crystal  space group  system  theory  remark  result
ZnHgMg3S5  R3m  +1.5% biaxial strain in the (11-20) plane  SevenNet-l3i5 (machine-learned potential)  -  strain energy 2.903 meV per atom; mean in-plane normal stress in the tension-positive convention 1.335 GPa
In3Sn  Pm-3m  -  HISS  -  V/N 26.8 A^3/atom
ZrPdBi2O6  C2  Zr_Pd  r²SCAN with HSE06 band edges  further charges may be stable  0–0 transition energy for hole capture starting from charge state +1 1.76 eV; reorganisation energy λ for hole capture by a centre of charge +1 0.66 eV; luminescence peak if a centre of charge +1 captures a hole radiatively 1.11 eV; spectral width of the emission at room temperature (h⁺ capture, initial q = +1) 0.51 eV
2H-NbS2  -  La_Nb, 1 in 8  rVV10  -  lattice parameter along the a axis 3.475 Å; unit-cell parameter c 11.96 Å; average distance from the dopant site to its 6 nearest neighbors 2.759 Å; relative change in volume per atom 5.705 %
MnCr2C  Cmcm  -  r2SCAN meta-GGA  -  main component V_zz of the EFG tensor at Cr -2.32 ×10²¹ V/m²; η_Q(Cr) 0.10; magnitude of the Cr quadrupole coupling constant 8.40 MHz; position of the highest-frequency peak in the chromium NQR spectrum 4.21 MHz; main component V_zz of the EFG tensor at Mn 1.68 ×10²¹ V/m²; η_Q(Mn) 0.69
NiTl2As2O6  P-1  -  r²SCAN+U+rVV10  -  V/N 16.6 A^3/atom
InNiY2  -  slab model of the (110) surface, about 7 Å thick (on the ordered crystal's own axes), with Ga for the outermost In  r2SCAN meta-GGA  -  vacuum work function 3.27 eV
Ga2Te3  I41md  at 600 K  r²SCAN+rVV10  -  lattice thermal conductivity (κ_l) along [100] 0.66 W/(m K); κ_ph ∥ b 0.66 W/(m K); κ_lat (c axis) 0.55 W/(m K)
CdRbP  P4/nmm  -  DFT-LDA  -  ΔE_f -0.38 eV/atom
Mo2FeAgO8  C2/c  -  r²SCAN+rVV10  -  calculated E_g 1.30 eV
Y2RhIr4Ge3  P-4m2  -  r2SCAN meta-GGA  -  elastic modulus c11 248 GPa; elastic modulus c12 129 GPa; elastic modulus c13 159 GPa; elastic modulus c33 270 GPa; elastic modulus c44 50.2 GPa; elastic modulus c66 73.0 GPa
Np3PbCs2S8  R3m  -  r²SCAN+rVV10  -  ΔE_hull 97 meV per atom; cohesive energy E_c 4.69 eV/atom; density 5.04 g cm⁻³; formation energy E_f calculated with spin–orbit coupling (SOC) -1.531 eV/atom
Sc6CP2Se3  C2/m  -  r2SCAN meta-GGA  -  bulk modulus K 98 GPa
In2Te  -  slab model of the (110) surface, about 12 Å thick, with Tl for the outermost In  rMS-RPBEl  -  density of states N(E) averaged over approximately E_F ± 0.2 eV 0.351 states/eV per atom
Mg2SeBr2  P-3m1  -  r²SCAN+rVV10 shifted to the HSE06 gap  -  direct absorption onset at α = 1 μm⁻¹ 4.32 eV; calculated absorption onset relative to the band gap 0.36 eV; direct absorption onset at α = 10 μm⁻¹ 4.86 eV; α_direct at λ = 589 nm 0.00 per μm; photovoltaic efficiency limit of a 0.5 μm film from direct optical transitions 0.0 %
Pd3NiZr2HfAs4  Pm  -  r2SCAN meta-GGA  -  orbital-resolved DOS at E_F for Hf 5d (eV⁻¹ per Hf atom) 0.14; orbital-resolved DOS at E_F for Zr 4d (eV⁻¹ per Zr atom) 0.17; orbital-resolved DOS at E_F for Ni 3d (eV⁻¹ per Ni atom) 0.15; orbital-resolved DOS at E_F for Pd 4d (eV⁻¹ per Pd atom) 0.058; orbital-resolved DOS at E_F for As 4s (eV⁻¹ per As atom) 0.003; orbital-resolved DOS at E_F for As 4p (eV⁻¹ per As atom) 0.060